DFT results

Compound	Symmetry	Case	Method	Result
CsPt2Se3	R-3m	at 300 K	r2SCAN+rVV10	median speed (heat carriers along the worst direction) 0.90 km/s; median lifetime (heat carriers along the worst direction) 38 ps
orthorhombic CaB2S4	Pbcn	at 300 K	r2SCAN	median speed (heat carriers along the worst direction) 1.9 km/s
orthorhombic Ga5As3S3	Pmm2	at 300 K	r2SCAN	median speed (heat carriers along the worst direction) 1.4 km/s; median lifetime (heat carriers along the worst direction) 65 ps
rhombohedral GeSe	R-3m	at 300 K	r2SCAN+rVV10	median speed (heat carriers along the worst direction) 1.3 km/s; median lifetime (heat carriers along the worst direction) 64 ps
MnFeSiO4	Pnma	at 300 K	r2SCAN+U	median speed (heat carriers along the worst direction) 2.8 km/s; median lifetime (heat carriers along the worst direction) 7.1 ps
monoclinic MoO5P	Cc	at 600 K	r2SCAN+U	median speed (heat carriers along the worst direction) 2.0 km/s; median lifetime (heat carriers along the worst direction) 3.4 ps
SnBSe3	P1	at 300 K	r2SCAN+rVV10	median speed (heat carriers along the best direction) 1.5 km/s; median lifetime (heat carriers along the best direction) 19 ps
monoclinic CdSO4·H2O	P21/c	at 300 K	r2SCAN	median speed (heat carriers) 2.0 km/s; median lifetime (heat carriers) 7.8 ps
monoclinic La3ONSe2	C2/m	at 600 K	r2SCAN	median speed (heat carriers along the best direction) 1.6 km/s; median lifetime (heat carriers along the best direction) 3.4 ps
monoclinic ScYGe2O7	C2	at 300 K	r2SCAN	median speed (heat carriers) 2.9 km/s
monoclinic ErCsP2O7	P21/c	at 300 K	r2SCAN	median speed (heat carriers) 1.8 km/s; median lifetime (heat carriers) 5.0 ps
RhPS4	P-1	at 300 K	r2SCAN+rVV10	median speed (heat carriers along the worst direction) 1.0 km/s; median lifetime (heat carriers along the worst direction) 16 ps